Measured properties

[measured] N2 (α-N, Pa-3, 8 atoms per cell): unit-cell volume = 181.4 Å³, or 22.68 Å³ per atom